Calculated properties

- cubic HfFeZn2 in Fm-3m: r²SCAN volume 15.2 Å³/atom